DFT results

Crystal; Space group; Method; Wire-grid extinction ratio at 365 nm [dB]; Wire-grid transmittance at 365 nm [%]
SmNi₂Sb₂; P4/nmm; Meep, on r2SCAN; 24.9; 65